Formula  Space group  Case  Method  Remark  Result
calcium iridium silicide CaIr$_6$Si$_4$  P$\bar{6}$m2  -  r²SCAN  -  absorption of a small sphere in water (400 to 700 nm) 13 μm²/μm³; absorption of a small sphere in water (700 to 1350 nm) 4.7 μm²/μm³
intermetallic AgCu  Pm$\bar{3}$m  at the lattice parameters of PdCu  HSE12s  -  density of states within about 0.2 eV of the Fermi level 0.231 states/eV per atom
cerium cobalt sulfide Ce$_8$CoS$_{17}$  C2/m  -  r²SCAN  -  largest spin moment within a sphere 0.57 μB
W2CuGa4Al  P-4m2  -  revTPSS  -  volume 14.3 Å³/atom
ordered Ta$_{0.5}$Nb$_{0.5}$W  Pmmm  -  SG4  without LO-TO splitting  highest zone-center phonon frequency 256 cm-1
ordered Hg$_{0.25}$Cd$_{0.75}$Te  P$\bar{4}$3m  antisite Te on the Hg sublattice, in the growth environment that most promotes this defect  r2SCAN+rVV10 with HSE06 band edges  -  formation energy with Fermi level in mid gap 1.51 eV
intermetallic Y$_5$Rh$_3$  P$\bar{1}$  -  r²SCAN  -  states at the Fermi level 0.75 per eV per atom
scandium rhodium boride ScRh$_3$B$_4$  P6$_3$/m  -  r²SCAN  -  unscreened plasma energy of free electrons 1.89 eV; least unscreened plasma energy over polarisations 1.43 eV; lowest plasmon 11.28 eV; sunlight absorbed by an opaque piece 48 %; daylight through a 10 nm film 19 %; width of hyperbolic range 0.00 eV
wurtzite gallium(III) nitride  -  B diffusing interstitially, triply positive  HSE06  this method missed its lab check  migration barrier (within the (0 0 1) plane) 1.33 eV
GeNbO$_4$  I$\bar{4}$  at the lattice parameters of VGeO$_4$  r²SCAN  -  mean distance to the nearest neighbour 1.806 Å
LaIr6Ge4  P-6m2  -  r²SCAN  -  colour CIELAB (L*) 76; colour CIELAB (a*) 0.00; colour CIELAB (b*) 1; colour CIELAB (C*) 1
intermetallic Y$_8$IrGa$_2$  C2/m  -  r²SCAN  -  states at the Fermi level per eV per atom of its element (Y 4d) 0.70; states at the Fermi level per eV per atom of its element (Ir 5d) 0.19; states at the Fermi level per eV per atom of its element (Ga 4s) 0.010; states at the Fermi level per eV per atom of its element (Ga 4p) 0.27
intermetallic Nb$_4$Au  Fmmm  -  HSE06  -  formation energy -0.08 eV/atom
yttrium gallium iodide YGaI  P$\bar{3}$m1  -  HSE06 + spin-orbit coupling  -  undoped Seebeck coefficient with scattering by density of states (300 K) -41 μV/K; undoped Seebeck coefficient with scattering by density of states (600 K) -64 μV/K; undoped Seebeck coefficient with scattering by density of states (900 K) -80 μV/K
intermetallic SrScSn  Pnma  -  r²SCAN  -  volume 31.0 Å³/atom
GaInSe$_3$TeZn  P1  -  r2SCAN+rVV10 and r2SCAN  -  electron Frohlich coupling 0.396; electron polaron binding 10 meV; electron polaron mass 0.17 m_e; hole Frohlich coupling 0.756; hole polaron binding 19 meV; mean longitudinal polar phonon 25 meV
BiGeKS$_4$  P2$_1$/c  -  r2SCAN+rVV10  -  nearest neighbours (Ge–S) 2.19 Å; nearest neighbours (Bi–S) 2.74 Å; nearest neighbours (K–S) 3.18 Å
I41/amd ScVO4(101) on P-4m2 AlInP2(112) [zincblende (110)]  -  -  r2SCAN+rVV10 with HSE06 band edges  -  valence offset (film less substrate) -2.98 eV; conduction offset (film less substrate) -1.03 eV
strontium hafnium tungsten oxide SrHfWO$_6$  P$\bar{3}$1c  calculated at 300 K  r²SCAN  -  median free path (heat carriers) 27 nm; median speed (heat carriers) 2.3 km/s; median lifetime (heat carriers) 9.7 ps
AgAuO·H$_2$O  P1  -  r2SCAN+rVV10  -  net magnetic moment 0.00 μB/atom
intermetallic GdCuZn$_2$  Cmcm  -  r²SCAN  -  surface energy of the lowest termination of the easiest face 1.13 J/m²
1L-α-In$_2$Se$_3$ (octahedral In down) on a PdBi$_2$ electrode  -  -  r2SCAN+rVV10  -  unrelaxed work of separation 0.484 J/m²; spacing 3.053 Å; work function of the contact 3.774 eV; change of vacuum level on adding the sheet 0.049 eV
intermetallic SrMgAgSn$_2$  I$\bar{4}$m2  +3% [001] uniaxial strain  r²SCAN  -  lowest optical phonon at the zone centre (negative if imaginary) 45.75 cm⁻¹
rubidium lithium plutonium sulfide Rb$_3$LiPu$_2$S$_6$  C2/m  -  r2SCAN+rVV10  -  nearest neighbours (Pu–S) 2.70 Å; nearest neighbours (Li–S) 2.79 Å; nearest neighbours (Rb–S) 3.26 Å